Computed values

PBEsol predicts that Cu4ZnCdSi2S4Se4 (P1, no. 1) (remark: doubtful: it relaxed to a cell whose proportions differ from the given one's by over 8%) has a unit-cell volume of 313.9 Å³ and a number of formula units Z of 1.